{"compound": "Ga3AsTeSe2", "space_group": "Cm", "method": "r2SCAN+rVV10", "stiffness coefficient c11 [GPa]": 96.1, "stiffness coefficient c12 [GPa]": 10.6, "stiffness coefficient c13 [GPa]": 21.8, "stiffness coefficient c22 [GPa]": 103, "stiffness coefficient c23 [GPa]": 30.3, "stiffness coefficient c33 [GPa]": 91.5}